First-principles data

r²SCAN predicts that Au1 Ca6 In5 (Cmmm) has a hyperbolic bandwidth of 0.00 eV and an average interband contribution to Im(ε) in the 800–2500 nm range of 20.